Computed values

When TiN (10 nm) with Si + Cl at the Σ5(310) GBs is calculated with PBE with saddles, the log10 of the lifetime in hours is 3.08, the solution energy of copper is 0.473 eV, the migration barrier of copper is 1.21 eV and the boundary energy is -0.885 J/m².
We ran PBE with saddles on 2 nm of TiN with Σ5(210) boundaries lined with Cl and found that its log10 of the lifetime in hours is 19.8 and its solution energy of copper is 1.90 eV.
We ran PBE with saddles on 2 nm of TiN with Σ5(210) boundaries lined with P and found that its log10 of the lifetime in hours is 6.79 and its boundary energy is -0.706 J/m².
When a film of ZrN 2 nm thick with chlorine segregated at its Σ5(210) grain boundaries is calculated with PBE with saddles, the log10 of the lifetime in hours is 6.38, the solution energy of copper is 0.836 eV and the migration barrier of copper is 1.24 eV.